Computed values

IrSb in P6_3/mmc was studied in DFT (r2SCAN), where its convex hull distance ΔE_hull equals 95 meV atom⁻¹, its atomization energy per atom equals 5.07 eV per atom, its DOS at the Fermi level equals 0.45 per eV per atom, its bare electronic specific heat coefficient γ equals 2.12 mJ/(mol K²), its ρ equals 13.34 g/cm³ and its formation enthalpy with spin-orbit coupling equals -0.200 eV per atom.
AlHf4Sc in C2/m was studied in DFT (r2SCAN), where its convex hull distance ΔE_hull equals 98 meV atom⁻¹, its atomization energy per atom equals 5.59 eV per atom, its DOS at the Fermi level equals 0.72 per eV per atom, its bare electronic specific heat coefficient γ equals 10.26 mJ/(mol K²), its ρ equals 10.24 g/cm³ and its formation enthalpy with spin-orbit coupling equals -0.086 eV per atom.
Li2UPd5 in I4/mmm was studied in DFT (r2SCAN), where its convex hull distance ΔE_hull equals 0.0 meV atom⁻¹, its atomization energy per atom equals 4.18 eV per atom, its DOS at the Fermi level equals 0.38 per eV per atom, its bare electronic specific heat coefficient γ equals 7.20 mJ/(mol K²), its ρ equals 10.63 g/cm³ and its formation enthalpy with spin-orbit coupling equals -0.552 eV per atom.
Within DFT (r2SCAN), ScMoMn4 in F-43m is found to have a convex hull distance ΔE_hull of 118 meV atom⁻¹, an atomization energy per atom of 3.72 eV per atom, a DOS at the Fermi level of 0.95 per eV per atom, a bare electronic specific heat coefficient γ of 13.44 mJ/(mol K²) and a ρ of 6.63 g/cm³.
Zr3Co8Zn in R3m was studied in DFT (r2SCAN), where its convex hull distance ΔE_hull equals 29 meV atom⁻¹, its atomization energy per atom equals 4.90 eV per atom, its DOS at the Fermi level equals 1.02 per eV per atom, its bare electronic specific heat coefficient γ equals 28.8 mJ/(mol K²) and its ρ equals 8.33 g/cm³.
Tl13Na3K8 in R-3m was studied in DFT (r2SCAN), where its convex hull distance ΔE_hull equals 0.0 meV atom⁻¹, its atomization energy per atom equals 1.74 eV per atom, its DOS at the Fermi level equals 0.20 per eV per atom, its bare electronic specific heat coefficient γ equals 11.3 mJ/(mol K²), its ρ equals 6.04 g/cm³ and its formation enthalpy with spin-orbit coupling equals -0.239 eV per atom.
PdNiSc4 in F-43m was studied in DFT (r2SCAN), where its convex hull distance ΔE_hull equals 0.0 meV atom⁻¹, its atomization energy per atom equals 4.65 eV per atom, its DOS at the Fermi level equals 1.26 per eV per atom, its bare electronic specific heat coefficient γ equals 17.88 mJ/(mol K²) and its ρ equals 4.96 g/cm³.
V3Ru5 in Cmmm was studied in DFT (r2SCAN), where its convex hull distance ΔE_hull equals 71 meV atom⁻¹, its atomization energy per atom equals 5.91 eV per atom, its DOS at the Fermi level equals 0.64 per eV per atom, its bare electronic specific heat coefficient γ equals 12.08 mJ/(mol K²) and its ρ equals 10.15 g/cm³.
YCuAuGa2 in P4/nmm was studied in DFT (r2SCAN), where its convex hull distance ΔE_hull equals 38 meV atom⁻¹, its atomization energy per atom equals 4.00 eV per atom, its DOS at the Fermi level equals 0.43 per eV per atom, its bare electronic specific heat coefficient γ equals 5.00 mJ/(mol K²), its ρ equals 9.00 g/cm³ and its formation enthalpy with spin-orbit coupling equals -0.583 eV per atom.
Ag2MgSr5 in I4/mcm was studied in DFT (r2SCAN), where its convex hull distance ΔE_hull equals 0.0 meV atom⁻¹, its atomization energy per atom equals 2.23 eV per atom, its DOS at the Fermi level equals 0.70 per eV per atom, its bare electronic specific heat coefficient γ equals 13.28 mJ/(mol K²) and its ρ equals 3.67 g/cm³.
Within DFT (r2SCAN), LaV2Al20 in Fd-3m is found to have a convex hull distance ΔE_hull of 0.0 meV atom⁻¹, an atomization energy per atom of 3.92 eV per atom, a DOS at the Fermi level of 0.35 per eV per atom, a bare electronic specific heat coefficient γ of 18.9 mJ/(mol K²) and a ρ of 3.41 g/cm³.
ScPd2F8 in C2/m was studied in DFT (r2SCAN), where its convex hull distance ΔE_hull equals 80 meV atom⁻¹, its atomization energy per atom equals 4.14 eV per atom, its DOS at the Fermi level equals 0.10 per eV per atom, its bare electronic specific heat coefficient γ equals 2.8 mJ/(mol K²) and its ρ equals 4.61 g/cm³.
NpUN2 in R-3m was studied in DFT (r2SCAN), where its convex hull distance ΔE_hull equals 0.0 meV atom⁻¹, its atomization energy per atom equals 6.40 eV per atom, its DOS at the Fermi level equals 0.53 per eV per atom, its bare electronic specific heat coefficient γ equals 5.04 mJ/(mol K²), its ρ equals 14.16 g/cm³ and its formation enthalpy with spin-orbit coupling equals -1.583 eV per atom.
SrY3Mg4 in P4/mmm was studied in DFT (r2SCAN), where its convex hull distance ΔE_hull equals 48 meV atom⁻¹, its atomization energy per atom equals 2.68 eV per atom, its DOS at the Fermi level equals 0.88 per eV per atom, its bare electronic specific heat coefficient γ equals 16.72 mJ/(mol K²) and its ρ equals 3.16 g/cm³.
Within DFT (r2SCAN), La2RuIrB2N2 in P-4m2 is found to have a convex hull distance ΔE_hull of 8 meV atom⁻¹, an atomization energy per atom of 6.54 eV per atom, a DOS at the Fermi level of 0.30 per eV per atom, a bare electronic specific heat coefficient γ of 5.68 mJ/(mol K²), a ρ of 9.12 g/cm³ and a formation enthalpy with spin-orbit coupling of -1.131 eV per atom.
Sn6Ca7 in Pnma was studied in DFT (r2SCAN), where its convex hull distance ΔE_hull equals 11 meV atom⁻¹, its atomization energy per atom equals 3.37 eV per atom, its DOS at the Fermi level equals 0.50 per eV per atom, its bare electronic specific heat coefficient γ equals 15.2 mJ/(mol K²), its ρ equals 4.14 g/cm³ and its formation enthalpy with spin-orbit coupling equals -0.745 eV per atom.
Within DFT (r2SCAN), Zn2AgLa in F-43m is found to have a convex hull distance ΔE_hull of 124 meV atom⁻¹, an atomization energy per atom of 2.66 eV per atom, a DOS at the Fermi level of 0.40 per eV per atom, a bare electronic specific heat coefficient γ of 3.72 mJ/(mol K²) and a ρ of 7.44 g/cm³.
Within DFT (r2SCAN), Ir9Ta2Zr in P4/mmm is found to have a convex hull distance ΔE_hull of 0.0 meV atom⁻¹, an atomization energy per atom of 7.92 eV per atom, a DOS at the Fermi level of 0.40 per eV per atom, a bare electronic specific heat coefficient γ of 11.4 mJ/(mol K²), a ρ of 20.1 g/cm³ and a formation enthalpy with spin-orbit coupling of -0.772 eV per atom.
Ga3RhBa4 in Pmm2 was studied in DFT (r2SCAN), where its convex hull distance ΔE_hull equals 59 meV atom⁻¹, its atomization energy per atom equals 3.20 eV per atom, its DOS at the Fermi level equals 0.76 per eV per atom, its bare electronic specific heat coefficient γ equals 14.32 mJ/(mol K²) and its ρ equals 5.30 g/cm³.
Within DFT (r2SCAN), HfNb15 in Pm-3m is found to have a convex hull distance ΔE_hull of 20 meV atom⁻¹, an atomization energy per atom of 6.41 eV per atom, a DOS at the Fermi level of 1.46 per eV per atom, a bare electronic specific heat coefficient γ of 55.2 mJ/(mol K²), a ρ of 8.93 g/cm³ and a formation enthalpy with spin-orbit coupling of 0.020 eV per atom.
RhYSi in Pnma was studied in DFT (r2SCAN), where its convex hull distance ΔE_hull equals 0.0 meV atom⁻¹, its atomization energy per atom equals 5.85 eV per atom, its DOS at the Fermi level equals 0.42 per eV per atom, its bare electronic specific heat coefficient γ equals 2.97 mJ/(mol K²) and its ρ equals 6.77 g/cm³.
Within DFT (r2SCAN), Ce3Be2Si4 in C2/m is found to have a convex hull distance ΔE_hull of 0.0 meV atom⁻¹, an atomization energy per atom of 4.93 eV per atom, a DOS at the Fermi level of 0.55 per eV per atom, a bare electronic specific heat coefficient γ of 11.70 mJ/(mol K²) and a ρ of 5.21 g/cm³.
Ti3US8 in C2/m was studied in r2SCAN+rVV10, where its convex hull distance ΔE_hull equals 73 meV atom⁻¹, its atomization energy per atom equals 5.29 eV per atom, its DOS at the Fermi level equals 0.39 per eV per atom, its bare electronic specific heat coefficient γ equals 10.9 mJ/(mol K²), its ρ equals 4.08 g/cm³ and its formation enthalpy with spin-orbit coupling equals -1.535 eV per atom.
Within DFT (r2SCAN), Sc5TiAu4 in P4/mmm is found to have a convex hull distance ΔE_hull of 76 meV atom⁻¹, an atomization energy per atom of 4.51 eV per atom, a DOS at the Fermi level of 0.68 per eV per atom, a bare electronic specific heat coefficient γ of 16.0 mJ/(mol K²), a ρ of 8.91 g/cm³ and a formation enthalpy with spin-orbit coupling of -0.689 eV per atom.
Within DFT (r2SCAN), Zr3Mn in Cmcm is found to have a convex hull distance ΔE_hull of 78 meV atom⁻¹, an atomization energy per atom of 5.06 eV per atom, a DOS at the Fermi level of 1.08 per eV per atom, a bare electronic specific heat coefficient γ of 10.20 mJ/(mol K²) and a ρ of 6.40 g/cm³.
Within DFT (r2SCAN), Mn3SrP2 in C2/m is found to have a convex hull distance ΔE_hull of 127 meV atom⁻¹, an atomization energy per atom of 3.75 eV per atom, a DOS at the Fermi level of 0.32 per eV per atom, a bare electronic specific heat coefficient γ of 4.44 mJ/(mol K²) and a ρ of 4.73 g/cm³.
Zn2CuSc3 in Cmmm was studied in DFT (r2SCAN), where its convex hull distance ΔE_hull equals 5 meV atom⁻¹, its atomization energy per atom equals 3.51 eV per atom, its DOS at the Fermi level equals 0.73 per eV per atom, its bare electronic specific heat coefficient γ equals 10.26 mJ/(mol K²) and its ρ equals 5.07 g/cm³.
SnGa2Au2La in P-3m1 was studied in DFT (r2SCAN), where its convex hull distance ΔE_hull equals 116 meV atom⁻¹, its atomization energy per atom equals 3.81 eV per atom, its DOS at the Fermi level equals 0.38 per eV per atom, its bare electronic specific heat coefficient γ equals 5.40 mJ/(mol K²), its ρ equals 10.07 g/cm³ and its formation enthalpy with spin-orbit coupling equals -0.531 eV per atom.
Ag2Pd5Te in I4mm was studied in DFT (r2SCAN), where its convex hull distance ΔE_hull equals 33 meV atom⁻¹, its atomization energy per atom equals 3.71 eV per atom, its DOS at the Fermi level equals 0.38 per eV per atom, its bare electronic specific heat coefficient γ equals 7.20 mJ/(mol K²), its ρ equals 10.97 g/cm³ and its formation enthalpy with spin-orbit coupling equals -0.137 eV per atom.
CaLaPt4Sn2 in P-6m2 was studied in DFT (r2SCAN), where its convex hull distance ΔE_hull equals 87 meV atom⁻¹, its atomization energy per atom equals 5.32 eV per atom, its DOS at the Fermi level equals 0.53 per eV per atom, its bare electronic specific heat coefficient γ equals 10.08 mJ/(mol K²), its ρ equals 11.68 g/cm³ and its formation enthalpy with spin-orbit coupling equals -0.879 eV per atom.
Within r2SCAN+rVV10, CaFeC in P4/nmm is found to have a convex hull distance ΔE_hull of 167 meV atom⁻¹, an atomization energy per atom of 4.95 eV per atom, a DOS at the Fermi level of 0.36 per eV per atom, a bare electronic specific heat coefficient γ of 2.58 mJ/(mol K²) and a ρ of 3.73 g/cm³.
Within DFT (r2SCAN), Al2CuSc3 in P4/mmm is found to have a convex hull distance ΔE_hull of 27 meV atom⁻¹, an atomization energy per atom of 4.27 eV per atom, a DOS at the Fermi level of 0.57 per eV per atom, a bare electronic specific heat coefficient γ of 8.04 mJ/(mol K²) and a ρ of 3.76 g/cm³.